r²SCAN run on PrRu2Si2 in I4/mmm finished: r2SCAN square-wire resistivity ρ (w = 8 nm, T = 300 K) = 19.6 μΩ cm